Q: What does r2SCAN+U give for CsFeCr2O8 (space group P-3, trigonal)?
A: The maximum spin moment within an atomic sphere is 4.00 μ_B.

Q: What does DFT (r2SCAN) give for La3Cu4Zn7 (space group C2/m, monoclinic)?
A: The single-crystal elastic constant C46 is -4.8 GPa.

Task: estimate the r2SCAN+rVV10 result for La2ZnS4 (space group Pnma).
Answer: Pugh ratio (K/G) 3.20, longitudinal sound velocity 4.56 km/s, S-wave velocity VS 2.14 km/s, mean sound velocity vm 2.41 km/s, Debye temperature TD 239 K and κL,min 0.54 W/m·K

Q: What does r2SCAN+rVV10 with HSE06 band edges give for F on Se's site in BiSe2 (space group C2/m) (site 4i at 0.31 0 0.38, in the growth that favours it most)?
A: The defect formation energy ΔHD,q (q = +1, EF = EV) is 0.18 eV, the defect formation energy ΔHD,q (q = 0, EF = EV) is 0.97 eV and the defect formation energy ΔHD,q (q = -1, EF = EV) is 2.00 eV.

Task: estimate the r2SCAN + spin-orbit coupling result for holes in Al8C3N4 (space group R-3m, rhombohedral) (remark: The undoped crystal's own electrons and holes change the coefficient by 10 μV/K or more up to 10²¹ per cm³ at 300 K, up to 10²¹ at 600 K and up to 10²¹ at 900 K, and the second set's often at heavier doping and lower temperature too. Those values, of which some even have their sign reversed, hang on the overlap, and on giving electrons and holes the same relaxation time. r2SCAN can close a real gap. HSE06 gives these bands no gap).
Answer: S at carrier concentration 1e+18 cm⁻³ and T = 600 K -1 μV K⁻¹, S at carrier concentration 1e+19 cm⁻³ and T = 600 K -1 μV K⁻¹, S at carrier concentration 1e+20 cm⁻³ and T = 600 K -1 μV K⁻¹ and S at carrier concentration 1e+21 cm⁻³ and T = 600 K -2 μV K⁻¹

Q: What does r2SCAN0 give for GeMoO4 (space group I4_1md, tetragonal)?
A: The net magnetic moment μ is 0.3 μ_B/atom.

Q: What does DFT (r2SCAN) give for Ca4Al6O12Te (space group I-43m, cubic) (600 K)?
A: The phonon thermal conductivity (κph) is 1.6 W/m·K, the κL (isotopically pure) is 1.7 W/m·K, the phonon thermal conductivity for a grain size of 100 nm is 1.5 W/m·K, the lattice thermal diffusivity αL is 0.73 mm²/s, the constant-volume heat capacity is 2.23 MJ/(m³ K) and the heat-capacity-weighted anharmonic phonon linewidth as a percentage of frequency is 7.1.

Q: What does DFT (r2SCAN) give for Mn3Ni (space group P6_3/mmc, hexagonal)?
A: The atomic volume is 13 A^3/atom.

Q: What does r2SCAN+rVV10 give for NbMoSe4 (space group P-6m2, hexagonal)?
A: The B0 is 47 GPa.

Task: estimate the DFT (r2SCAN) result for NbIr2Ga (space group I4/mmm, tetragonal).
Answer: density 15.12 g cm⁻³, mean nearest-neighbor separation 2.738 Å, cell length a 4.018 Å, lattice constant c 7.442 Å and mean Nb-site bond distance (CN = 12) 2.772 Å

Q: What does HSE06 + spin-orbit coupling give for CrB-type TaB?
A: The intrinsic Seebeck coefficient at 300 K with DOS scattering is -3 μV K⁻¹, the intrinsic Seebeck coefficient at 600 K with DOS scattering is 0 μV K⁻¹ and the intrinsic Seebeck coefficient at 900 K with DOS scattering is 0 μV K⁻¹.

Q: What does DFT (r2SCAN) give for ZrPd3Zn2 (space group P-3m1, trigonal)?
A: The unscreened Drude ħω_p is 4.20 eV, the minimum unscreened ħω_p over polarizations is 3.27 eV, the energy of the lowest plasmon mode is 12.83 eV, the plasmonic quality factor −ε1/ε2 at 633 nm is 0.19, the αs (opaque sample) is 40 % and the T_lum (film thickness 10 nm) is 37 %.